Task: estimate the HSE06 result for holes in DyAlO3 (space group Pnma).
Answer: peak relaxation-time-normalized power factor at 300 K 21 ×10¹⁰ W/(m K² s), peak relaxation-time-normalized power factor at 600 K 36 ×10¹⁰ W/(m K² s) and peak relaxation-time-normalized power factor at 900 K 39 ×10¹⁰ W/(m K² s)